Task: estimate the DFT-PBEsol result for FeBe₃ (P4/mmm) (+1.6% axial strain in the [110] direction) (remark: not the ground state).
Answer: mean strain normal to the load axis -0.351 %

Task: estimate the hybrid DFT (HSE06) result for ordered BaS₀.₅Se₀.₅ (R-3m) (-0.8% axial strain in the [0001] direction).
Answer: mean strain normal to the load axis 0.247 %

Task: estimate the DFT (r2SCAN) result for Cr₈Al (I4/mmm) (+0.5% axial strain in the [001] direction).
Answer: mean strain normal to the load axis -0.114 %